Calculated properties

| formula | space group | method | result |
|---|---|---|---|
| hexagonal Fe3RuTa2 | P63/mmc, no. 194 | r²SCAN | volume of the unit cell (Z = 2) 167.6 Å³; volume per atom 13.97 Å³ |
| Cd3(OH)6·2H2O | P-1 | r2SCAN+D4 | cell volume (Z = 1) 196.6 Å³; volume per atom 9.360 Å³ |
| orthorhombic NiLaSrO4 | Cmmm, no. 65 | r²SCAN | cell volume V 362.6 Å³; number of formula units Z 4; volume per atom 12.95 Å³ |
| Na2CdSiS2Se2 | Fmm2 | PET-OMAD-S (machine-learned potential) | conventional cell volume (Z = 4) 825.0 Å³ |
| trigonal Nb4Sr3Ba2O15 | P3m1, no. 156 | MACE-MPA-0 (machine-learned potential) | unit cell volume (Z = 1) 345.2 Å³ |
| BaNiRhP2 | I-4m2 | HSE06 | unit cell volume 191.8 Å³; number of formula units Z 2 |
| cubic PF3 | I-43d, no. 220 | HSE06+D3 | unit cell volume 1222 Å³; number of atoms in the cell 64 |
| orthorhombic AuCuClI | Pmm2, no. 25 | MACE-MPA-0+D3(BJ) (machine-learned potential) | volume of the unit cell (Z = 1) 104.0 Å³; volume per atom 25.99 Å³ |
| monoclinic RbB2F7 | C2, no. 5 | r²SCAN | unit cell volume (Z = 2) 318.0 Å³; volume per atom 15.90 Å³ |
| orthorhombic In4Rh2Zr5 | Pbam, no. 55 | r²SCAN | unit cell volume (22 atoms) 452.5 Å³; volume per atom 20.57 Å³ |
| tetragonal AlAg4Sc5 | P4/mmm, no. 123 | PET-MAD-S 1.6 (machine-learned potential) | volume of the conventional unit cell (10 atoms) 199.0 Å³ |
| Ir3Rh | C2/m | PET-OMat-S (machine-learned potential) | unit cell volume 115.0 Å³; number of atoms in the cell 8 |
| orthorhombic SnAgSb2 | Cmmm, no. 65 | mBEEF | unit cell volume (8 atoms) 204.2 Å³ |
| KCdSb | P63/mmc | r²SCAN | volume of the conventional unit cell (6 atoms) 207.5 Å³ |
| orthorhombic MgSrO2 | Pnma, no. 62 | r²SCAN | unit cell volume 211.5 Å³; number of atoms in the cell 16; volume per atom 13.22 Å³ |
| tetragonal Ga3Cd2CoHo | P-4m2, no. 115 | MACE-MPA-0 (machine-learned potential) | unit cell volume (Z = 1) 136.3 Å³ |
| trigonal Ge5Si | P-3m1, no. 164 | GFN1-xTB (tight binding) | unit cell volume 287.7 Å³; number of formula units Z 2 |
| trigonal CrMoC | P3m1, no. 156 | r²SCAN | unit cell volume 33.46 Å³; number of atoms in the cell 3; volume per atom 11.15 Å³ |
| tetragonal Th4In2Fe2GePO10 | P4mm, no. 99 | r2SCANh | conventional cell volume 324.8 Å³; number of atoms in the cell 20; volume per atom 16.24 Å³ |
| rhombohedral Sc2ZnO | R-3m, no. 166 | BLYP | cell volume (hexagonal axes, 12 atoms) 192.7 Å³; volume per atom 16.06 Å³ |
| hexagonal PdLaP | P63/mmc, no. 194 | r²SCAN | volume of the unit cell (Z = 2) 126.8 Å³ |
| α-Ga2O3 | R-3c, no. 167 | GFN1-xTB (tight binding) | unit-cell volume (hexagonal axes, 30 atoms) 312.6 Å³ |
| tetragonal SnAlNi4Hf4 | P4/m, no. 83 | PBE | conventional cell volume (Z = 1) 165.4 Å³ |
| triclinic Ni2Mg5O8 | P-1, no. 2 | r2SCAN+U | unit-cell volume 143.2 Å³; number of formula units Z 1 |